Within PET-OMat-S (machine-learned potential), Zr2Ta6Rh (space group Immm) is found to have an incompressibility of 159 GPa.

Within r2SCAN meta-GGA, Cd1 Li1 Sr3 (space group #63) is found to have a lightness (L*) of 78, an a* of 10, a b* of 11 and a CIELAB chroma C* of 15.

Within HSE06 hybrid DFT, Bi6 O20 Sr1 V4 (space group #2) is found to have a magnetization M of 0.00 μB per atom.

Within r2SCAN with HSE06 band edges, ScSi in contact with Si(001), with As segregated at the interface (remark: this method failed its lab check) is found to have an n-SBH of 0.25 eV and a p-SBH of 0.87 eV.